Simulation summary

| formula | symmetry | method | remark | result |
|---|---|---|---|---|
| NbV2Ga3 | C2/m | DFT-PBEsol | without LO-TO splitting | highest-frequency Γ mode without LO–TO splitting 274 1/cm |
| LaPdTe | P-6m2 | r2SCAN+rVV10 | - | electronic density of states near the Fermi level (within about 0.2 eV) 0.761 states/eV per atom; average band velocity magnitude at EF 3.428 10⁵ m/s |
| CaLaFe2C2 | Imma | DFT-PBEsol | - | longitudinal sound speed in the polycrystalline material 4.631 km/s; transverse sound velocity vt of the polycrystalline aggregate 2.621 km/s; ΘD (elastic) 344.5 K |
| CaTi3O(PO4)3 | P21/m | r2SCAN+U | - | shear modulus μ 36.5 GPa; E 96.4 GPa; Poisson ratio 0.32; D_calc 3.24 g/cc; bulk modulus B 81.4 GPa; Ranganathan–Ostoja-Starzewski anisotropy index 1.9 |
| ZrFe2CP | Cmcm | DFT-r2SCAN | - | formation energy per atom -0.6 eV per atom |
| Mg2GeO4 | Fd-3m | a fit to the RPA's screening (on r2SCAN's bands) | - | range-separation parameter of the model dielectric function 1.46 Å⁻¹ |
| SrZn3Sn2 | C2/m | DFT-r2SCAN | - | formation energy per atom -0.2 eV per atom |
| Ba3Si6O12N2 | P-3 | DFT-r2SCAN | - | maximum phonon wavenumber 1129 1/cm; highest Γ-point LO phonon wavenumber 1129 1/cm; mean vibrational frequency 480 1/cm; θD (from mean phonon frequency) 921 K; largest frequency gap in the phonon band structure 128 1/cm; zero-point vibrational energy 89.3 meV atom⁻¹ |
| YAu | Cmcm | DFT-r2SCAN | - | percent expansion of the a axis for 1% volume expansion 0.50; percentage b-axis strain at 1% volumetric strain 0.23; Δc/c (%) per 1% ΔV/V 0.27 |
| WTeO6 | P2_1/c | DFT-r2SCAN | - | closest W–O contact distance 1.89 Å; closest Te–O contact distance 1.90 Å |
| CoNi2Rh | Ama2 | DFT-r2SCAN | - | slope of ln(magnetic moment) vs. ln(volume) 0.59; bulk modulus B 226 GPa |
| BiCuO3 | Pnma | DFT-r2SCAN | - | maximum phonon wavenumber 704 1/cm; highest Γ-point LO phonon wavenumber 704 1/cm; mean vibrational frequency 335 1/cm; θD (from mean phonon frequency) 643 K; largest frequency gap in the phonon band structure 7 1/cm; zero-point vibrational energy 62.4 meV atom⁻¹ |